Simulation summary

YAg2Sn2 (P4/nmm) by r²SCAN -> mean Bader charge on yttrium atoms 1.71 e, mean Bader charge on silver atoms -0.55 e, mean Bader charge on tin atoms -0.30 e
Gd2O3 (Ia-3) by r²SCAN -> specific heat (300 K) 0.290 J/g·K
Tm3Os (Pnma) by r²SCAN -> shear modulus μ 35.3 GPa, Young's modulus 91.6 GPa, Poisson's ratio 0.30, density 11.6 g cm⁻³, bulk modulus −V(∂P/∂V) 74.9 GPa, A^U 0.26
ScNbGe (P4/nmm) by r²SCAN -> first-neighbor distance r(Nb–Nb) 2.76 Å, Nb–Ge nearest-neighbor distance 2.77 Å, Sc–Ge nearest-neighbor distance 2.85 Å